{"formula": "BaCuAs", "sg": "P213, cubic", "xc": "r2SCAN+rVV10", "energy above hull [meV/atom]": 57, "cohesive energy [eV/atom]": 4.00, "density [g/cm³]": 6.19}
{"formula": "Rb4CaCd3Br12", "sg": "Im-3m, cubic", "xc": "r2SCAN+rVV10", "energy above hull [meV/atom]": 49, "cohesive energy [eV/atom]": 2.97, "density [g/cm³]": 4.18}